Calculated properties

## RaScAtO6 (P312)
r²SCAN results
n-type DOS effective mass: 0.68 mₑ
N_c at 300 K: 1.4e+19 per cm³
energy offset of the second conduction band from the first: 4.46 eV
hole effective mass m_p*: 3.3 mₑ
effective hole mass for density of states calculations: 3.7 mₑ
effective DOS N_v (T = 300 K): 1.8e+20 per cm³

## AgLuRaS3 (C2/m)
r²SCAN results
E_f: -1.8 eV per atom

## CoLiN (Pnma)
r²SCAN results
separation of the two highest valence bands in the VBM spin channel: 0.06 eV

## Ba3SrSi2 (Pmc21), at 300 K
r²SCAN results
phononic part of the thermal conductivity for heat flow along the crystallographic a axis: 0.93 W/mK
LTC along the b-axis: 0.81 W/mK
κ_lat (c axis): 0.92 W/mK

## SnY4Te4 (C2/m), holes
HSE06 + SOC results
maximum power factor per unit relaxation time (PF/τ) at 300 K: 2.0 ×10¹⁰ W/(m K² s)
maximum power factor per unit relaxation time (PF/τ) at 600 K: 5.9 ×10¹⁰ W/(m K² s)
maximum power factor per unit relaxation time (PF/τ) at 900 K: 9.7 ×10¹⁰ W/(m K² s)

## CuTlK2Cl5 (P4/mmm)
r2SCAN+rVV10 results
bandgap calculated with spin–orbit coupling (SOC): 0.00 eV

## Hf2AlBi3 (P-4m2)
r²SCAN results
N(E_F): 0.40 per eV per atom

## AuLiF4 (C2/c), substitutional Cl on the F site (Cl_F), 8f site at (0.13, 0.34, 0.18)
r2SCAN with HSE06 band edges results
(+/0) thermodynamic transition level above the valence band edge: 1.09 eV
(+/0) thermodynamic transition level below the conduction band edge: 3.25 eV

## Re(0001) on HfO2(111) (baddeleyite structure)
r2SCAN+rVV10 results
remark: this method failed a lab check: a work of adhesion's change between two substrates
work of interfacial separation per unit area: 1.64 J/m2
adhesion work (no more than twice the surface energy of the metal): 1.64 J/m2
equilibrium contact angle: 119 degrees

## Pd5Ni6Ge6 (Amm2)
r²SCAN results
magnetization M: 0.0 μB per atom

## LaOSe (Cmce), holes
r2SCAN + SOC results
remark: The undoped crystal's own electrons and holes change the coefficient by 10 μV/K or more up to 10¹⁹ per cm³ at 900 K, and the second set's often at heavier doping and lower temperature too. Those values hang on the gap, and on giving electrons and holes the same relaxation time. r2SCAN usually makes a gap too narrow. HSE06 gives these bands a gap of 1.38 eV
maximum power factor per unit relaxation time (PF/τ) at 300 K: 8.6 ×10¹⁰ W/(m K² s)
maximum power factor per unit relaxation time (PF/τ) at 600 K: 17 ×10¹⁰ W/(m K² s)
maximum power factor per unit relaxation time (PF/τ) at 900 K: 25 ×10¹⁰ W/(m K² s)

## AlCoNbLi (F-43m)
r²SCAN results
pressure derivative of the band gap: -4.5 meV/GPa
calculated volumetric deformation potential of the energy gap: 0.70 eV
calculated dE_g^dir/d ln V: -0.88 eV
bulk modulus −V(∂P/∂V): 155 GPa